Simulation summary

TlSrTbBr6 (P-31c)
functional: r²SCAN+rVV10 shifted to the HSE06 gap
refractive index at 589 nm (across c): 1.90
refractive index at 589 nm (along c): 1.88